DFT results

compound, symmetry, theory, elastic constant (C11) [GPa], elastic constant (C12) [GPa], elastic constant (C13) [GPa], elastic constant (C22) [GPa], elastic constant (C23) [GPa], elastic constant (C33) [GPa]
La2Pd5Zn4, Fmmm, DFT-r2SCAN, 174, 69.4, 87.2, 143, 71.3, 172
Ba2La2O5, Pnma, DFT-r2SCAN, 123, 50.6, 55.2, 89.4, 43.1, 105